First-principles data

Y0.83Si0.17O0.744N0.561 glass | r2SCAN+rVV10 (remark: a learned potential made the glass; this method failed its lab check; its conductivities tend to be low) | vibrational thermal conductivity at 100 K in the Allen–Feldman model: 0.466 W/m·K | vibrational thermal conductivity at 150 K in the Allen–Feldman model: 0.628 W/m·K | vibrational thermal conductivity at 200 K in the Allen–Feldman model: 0.735 W/m·K | vibrational thermal conductivity at 250 K in the Allen–Feldman model: 0.806 W/m·K | vibrational thermal conductivity at 400 K in the Allen–Feldman model: 0.914 W/m·K | vibrational thermal conductivity at 500 K in the Allen–Feldman model: 0.946 W/m·K
As31Ge12Sb9Se48 glass | r2SCAN+rVV10 (remark: a learned potential made the glass; this method failed its lab check; its conductivities tend to be low) | vibrational thermal conductivity at 100 K in the Allen–Feldman model: 0.131 W/m·K | vibrational thermal conductivity at 150 K in the Allen–Feldman model: 0.138 W/m·K | vibrational thermal conductivity at 200 K in the Allen–Feldman model: 0.142 W/m·K | vibrational thermal conductivity at 250 K in the Allen–Feldman model: 0.143 W/m·K | vibrational thermal conductivity at 400 K in the Allen–Feldman model: 0.145 W/m·K | vibrational thermal conductivity at 500 K in the Allen–Feldman model: 0.146 W/m·K
As46Si21Se33 glass | r2SCAN+rVV10 (remark: a learned potential made the glass; this method failed its lab check; its conductivities tend to be low) | vibrational thermal conductivity at 600 K in the Allen–Feldman model: 0.156 W/m·K
As17Ge15Sb5Te63 glass | r2SCAN+rVV10 (remark: a learned potential made the glass; this method failed its lab check; its conductivities tend to be low) | vibrational thermal conductivity at 100 K in the Allen–Feldman model: 0.122 W/m·K | vibrational thermal conductivity at 150 K in the Allen–Feldman model: 0.126 W/m·K | vibrational thermal conductivity at 200 K in the Allen–Feldman model: 0.128 W/m·K | vibrational thermal conductivity at 250 K in the Allen–Feldman model: 0.128 W/m·K | vibrational thermal conductivity at 400 K in the Allen–Feldman model: 0.129 W/m·K | vibrational thermal conductivity at 500 K in the Allen–Feldman model: 0.129 W/m·K